First-principles data

## P4_2/n Ag4SiO4(101) covered by P-6m2 WC(10-11)
r²SCAN+rVV10 results
remark: this method failed a lab check: work of separation
work of separation: 3.31 J m-2